Calculated properties

We ran optB86b-vdW on Tl2PbO2 [R-3m] and found that its magnetic moment per formula unit is 0.00 μB.

When Zn₂AsI [#122] is calculated with DFT-HSE06, the magnetic moment per formula unit is 0.00 μB.

We ran r2SCAN+rVV10 on the potassium sodium chloride K₁₀Na₉Cl₁₉ [#12] and found that its magnetic moment per formula unit is 0.00 μB.

We ran DFT-r2SCAN on the tantalum iron silicide TaFeSi₂ [#71] and found that its magnetic moment per formula unit is 0.00 μB.